{"formula": "CrMgSe2", "sg": "P4/mmm", "case": "at a temperature of 300 K", "xc": "DFT-r2SCAN", "frequency below which heat is carried (50%) [cm-1]": 67, "frequency below which heat is carried (90%) [cm-1]": 131}
{"formula": "film of iron platinum (101) on monoclinic zirconia(110)", "xc": "r2SCAN+rVV10", "shortest distance across [Å]": 1.92, "interface dipole [eV]": 1.17}
{"formula": "SbTe2Y3", "sg": "P-3m1", "xc": "r2SCAN+rVV10", "remark": "metallic, and in good metals electrons carry most of the heat", "electronic thermal conductivity by Wiedemann Franz at 300 K (r2SCAN) [W/(m K)]": 21, "bulk over shear modulus": 1.97, "longitudinal sound speed [km/s]": 4.28, "transverse sound speed [km/s]": 2.36, "mean sound speed [km/s]": 2.63, "Debye temperature [K]": 254, "minimum lattice thermal conductivity [W/(m K)]": 0.53}
{"formula": "α-germanium telluride", "sg": "R3m", "case": "tellurium self-interstitial, optimal growth conditions for forming the defect", "xc": "r2SCAN+rVV10 with HSE06 band edges", "formation energy with Fermi level at valence band top (charge 0) [eV]": 2.92, "formation energy with Fermi level at valence band top (charge -1) [eV]": 4.04}
{"formula": "Co3Hf2Sc", "sg": "P4/mmm", "xc": "r2SCAN with spin–orbit coupling", "orbital moments (spins along c, Sc) [μB]": -0.002}
{"formula": "AsCl2Hg2", "sg": "C2/m", "xc": "r2SCAN+rVV10", "volume [Å³ per atom]": 25.3}
{"formula": "Ca3Cl2Fe2O5(103) slab", "sg": "I4/mmm", "case": "half a plane of Ca termination above Cl, from the bulk band edges", "xc": "DFT-HSE06", "surface ionization energy [eV]": 5.96}
{"formula": "ordered Ba1.5Sr3.5Ga2", "sg": "C2/m", "xc": "DFT-r2SCAN", "bulk modulus [GPa]": 18}
{"formula": "K2ReI6 (potassium hexaiodorhenate)", "sg": "P2_1/c", "xc": "r2SCAN+rVV10", "nearest neighbours (Re–I) [Å]": 2.73, "nearest neighbours (K–I) [Å]": 3.50}
{"formula": "AlGeY", "sg": "Cmcm", "xc": "DFT-r2SCAN", "field gradient Vzz (Y) [×10²¹ V/m²]": 1.07, "field gradient's asymmetry (Y)": 0.23, "field gradient Vzz (Al) [×10²¹ V/m²]": -2.12, "field gradient's asymmetry (Al)": 0.29, "quadrupole coupling size (Al) [MHz]": 7.50, "highest NQR line (Al) [MHz]": 2.22}
{"formula": "AlS5Sr2Ti", "sg": "Cmc2_1", "xc": "DFT-r2SCAN", "shear modulus [GPa]": 30.7, "Young's modulus [GPa]": 77.1, "Poisson ratio": 0.26, "density [g/cm³]": 3.39, "hydrostatic bulk modulus [GPa]": 52.1, "universal anisotropy index": 0.60}
{"formula": "Be2BiBr8Cs", "sg": "R-3", "xc": "r2SCAN+rVV10 shifted to the HSE06 gap", "refractive index at 589 nm (across c)": 2.11, "refractive index at 589 nm (along c)": 2.14}